- Mg2RhIrO6 in R3, at 600 K: r²SCAN cubic forces at classical thermal displacements percent of harmonic 20, four phonon percent of heat carrying phonons scattering 10, tunnelling percent of conductivity 8
- melilite-type Ba2ZnGe2O7, aluminum-on-germanium substitution (Al_Ge): r2SCAN with HSE06 band edges zero phonon line (electron capture at charge 0) 3.38 eV, relaxation energy (electron capture at charge 0) 1.10 eV, mean phonon energy (electron capture at charge 0) 50 meV, lower bound on the Huang Rhys factor (electron capture at charge 0) 21.7, classical barrier to nonradiative capture (electron capture at charge 0) 1.19 eV, emission peak if radiative (electron capture at charge 0) 2.28 eV